Computed values

Compound, Space group, Theory, Remark, Total magnetic moment [μB per formula unit]
Ba2Nb3VO12, P1, DFT-r2SCAN, -, 0.00
HfMnCo, Imma, DFT (LDA), not the ground state, 0.54
Ca2N2Se, P-1, DFT-r2SCAN, -, 0.00
LaMnSbO6, P312, PBEsol+U, other calculations of this phase find no net moment, 3.00
filled skutterudite ThRu4P12, -, DFT-r2SCAN, -, 0.00
cesium trichlorovanadate(II), P6_3/mmc, DFT-HSE06, "doubtful: the run may have ended in a false, metastable or unconverged electronic or spin state; other calculations of this phase find no net moment", 2.5
SrCuMn2O6, C2/m, DFT-r2SCAN, -, 0.00
Li4MoO5, C2/c, DFT-PBEsol, -, 0.00
plutonium(III) oxyfluoride, P4/nmm, DFT-HSE06, other calculations of this phase find no net moment, 5.00
Li2EuGeS4, I-42m, DFT-r2SCAN, -, 0.00
Na2Ca3Bi3, P63/mcm, DFT-PBE, -, 0.00
Ru4B3, P6_3mc, DFT-r2SCAN, -, 0.00
Rb3BAs2, C2/c, DFT-PBE, -, 0.00
NaCuSc2S4, Cmcm, r²SCAN+rVV10, -, 0.00
Ba2Zn2(PO4)2(TeO3), P2_1/c, DFT-r2SCAN, -, 0.00
AuCu3-type HoGa3, -, DFT-HSE06, 4f moments left out, 0.00